We ran r²SCAN+U+rVV10 on KLiCrCl$_{6}$ [C2] and found that its electric field gradient (EFG) V$_{zz}$ at potassium nuclei is -1.22 ×10²¹ V/m², its asymmetry parameter of the electric field gradient at K is 0.02, its absolute value of the nuclear quadrupole coupling constant of potassium is 1.78 MHz, its highest ν$_{NQR}$(K) is 0.888 MHz, its electric field gradient (EFG) V$_{zz}$ at lithium nuclei is -0.024 ×10²¹ V/m² and its asymmetry parameter of the electric field gradient at Li is 0.11.

When Rb$_{3}$Rh$_{2}$IrSe$_{6}$ [C2/m] is calculated with DFT (r2SCAN), the electric field gradient (EFG) V$_{zz}$ at rhodium nuclei is 1.82 ×10²¹ V/m² and the asymmetry parameter of the electric field gradient at Rh is 0.00.

When Nb$_{2}$Ni$_{2}$Zn [P4/mbm] is calculated with DFT (r2SCAN), the electric field gradient (EFG) V$_{zz}$ at niobium nuclei is 5.86 ×10²¹ V/m², the asymmetry parameter of the electric field gradient at Nb is 0.42, the absolute value of the nuclear quadrupole coupling constant of niobium is 45.3 MHz, the highest ν$_{NQR}$(Nb) is 7.44 MHz, the electric field gradient (EFG) V$_{zz}$ at nickel nuclei is 3.84 ×10²¹ V/m² and the asymmetry parameter of the electric field gradient at Ni is 0.23.

When MgHfCoRh [P4mm] is calculated with DFT (r2SCAN), the electric field gradient (EFG) V$_{zz}$ at magnesium nuclei is -0.03 ×10²¹ V/m², the electric field gradient (EFG) V$_{zz}$ at hafnium nuclei is 6.70 ×10²¹ V/m², the asymmetry parameter of the electric field gradient at Hf is 0.00, the absolute value of the nuclear quadrupole coupling constant of hafnium is 546 MHz, the highest ν$_{NQR}$(Hf) is 117 MHz and the electric field gradient (EFG) V$_{zz}$ at cobalt nuclei is -1.26 ×10²¹ V/m².

When LaCeAg$_{2}$O$_{2}$Se$_{2}$ [P4mm] is calculated with DFT (r2SCAN), the electric field gradient (EFG) V$_{zz}$ at silver nuclei is -1.81 ×10²¹ V/m², the asymmetry parameter of the electric field gradient at Ag is 0.45, the electric field gradient (EFG) V$_{zz}$ at lanthanum nuclei is 10.2 ×10²¹ V/m², the asymmetry parameter of the electric field gradient at La is 0.09, the absolute value of the nuclear quadrupole coupling constant of lanthanum is 50.6 MHz and the highest ν$_{NQR}$(La) is 10.8 MHz.

When Cd2TeSe [R3m] is calculated with r²SCAN+rVV10, the electric field gradient (EFG) V$_{zz}$ at tellurium nuclei is 6.33 ×10²¹ V/m², the asymmetry parameter of the electric field gradient at Te is 0.00, the electric field gradient (EFG) V$_{zz}$ at selenium nuclei is -3.39 ×10²¹ V/m² and the asymmetry parameter of the electric field gradient at Se is 0.00.

We ran r²SCAN+rVV10 on C$_{24}$H$_{34}$CoN$_{2}$O$_{10}$ [P$\bar{1}$] and found that its electric field gradient (EFG) V$_{zz}$ at nitrogen nuclei is -6.94 ×10²¹ V/m², its asymmetry parameter of the electric field gradient at N is 0.15, its absolute value of the nuclear quadrupole coupling constant of nitrogen is 3.43 MHz, its highest ν$_{NQR}$(N) is 2.70 MHz, its electric field gradient (EFG) V$_{zz}$ at cobalt nuclei is 12.1 ×10²¹ V/m² and its asymmetry parameter of the electric field gradient at Co is 0.68.

When ScZr$_{2}$GaC [P4/mmm] is calculated with DFT (r2SCAN), the electric field gradient (EFG) V$_{zz}$ at scandium nuclei is -10.8 ×10²¹ V/m², the asymmetry parameter of the electric field gradient at Sc is 0.00, the absolute value of the nuclear quadrupole coupling constant of scandium is 57.6 MHz, the highest ν$_{NQR}$(Sc) is 12.3 MHz, the electric field gradient (EFG) V$_{zz}$ at zirconium nuclei is -26.5 ×10²¹ V/m² and the asymmetry parameter of the electric field gradient at Zr is 0.18.

When K8Sb2Po [Immm] is calculated with r²SCAN+rVV10, the electric field gradient (EFG) V$_{zz}$ at antimony nuclei is -5.55 ×10²¹ V/m², the asymmetry parameter of the electric field gradient at Sb is 0.17, the absolute value of the nuclear quadrupole coupling constant of antimony is 72.9 MHz, the highest ν$_{NQR}$(Sb) is 21.7 MHz, the electric field gradient (EFG) V$_{zz}$ at polonium nuclei is 19.3 ×10²¹ V/m² and the asymmetry parameter of the electric field gradient at Po is 0.20.

We ran r²SCAN+rVV10 on SnSb$_{4}$Se$_{7}$ [P2$_{1}$/m] and found that its electric field gradient (EFG) V$_{zz}$ at tin nuclei is -8.60 ×10²¹ V/m² and its asymmetry parameter of the electric field gradient at Sn is 0.10.

When Y$_{5}$BSe$_{4}$ [I4/m] is calculated with DFT (r2SCAN), the electric field gradient (EFG) V$_{zz}$ at boron nuclei is 0.59 ×10²¹ V/m², the asymmetry parameter of the electric field gradient at B is 0.00, the absolute value of the nuclear quadrupole coupling constant of boron is 0.584 MHz, the highest ν$_{NQR}$(B) is 0.292 MHz, the electric field gradient (EFG) V$_{zz}$ at selenium nuclei is 3.36 ×10²¹ V/m² and the asymmetry parameter of the electric field gradient at Se is 0.30.

We ran DFT (r2SCAN) on Sr6Si5N2 [Pmmn] and found that its electric field gradient (EFG) V$_{zz}$ at nitrogen nuclei is 1.61 ×10²¹ V/m², its asymmetry parameter of the electric field gradient at N is 0.71, its absolute value of the nuclear quadrupole coupling constant of nitrogen is 0.795 MHz and its highest ν$_{NQR}$(N) is 0.737 MHz.